1. Zr4C2Te (space group No. 166): r²SCAN spectral width of the indefinite-permittivity range 0.03 eV, average interband ε₂ between 800 and 2500 nm 33
2. Sc8OsIr7 (space group Pm-3m): r²SCAN ρ 11.91 g/cc, formation energy ΔE_cp relative to the most competing phases -3 meV/atom, E_coh per atom 6.69 eV atom⁻¹, DOS at the Fermi level 0.18 per eV per atom
3. La2Co5B4 (space group No. 12): r²SCAN g(E_F) 0.50 per eV per atom
4. SrPbCu4O4 (space group No. 2): r²SCAN+U modulus of elasticity in shear 14 GPa, Young's modulus 39 GPa
5. Nb6PdPt (space group No. 139): r²SCAN color coordinate L* 85, colour parameter a* -3, b* value 6, C*_ab 6
6. AgScSnS4 (space group No. 74): r²SCAN Ag–S nearest-neighbor distance 2.48 angstrom, Sn–S nearest-neighbor distance 2.56 angstrom, Sc–S nearest-neighbor distance 2.58 angstrom
7. NbI5 (space group No. 2), r2SCAN+rVV10 optimized structure: TASK theoretical direct band gap 1.24 eV
8. NbVO4 (space group No. 14): r²SCAN+U ⟨q_Bader⟩(Nb) 2.86 e, ⟨q_Bader⟩(V) 2.00 e, ⟨q_Bader⟩(O) -1.22 e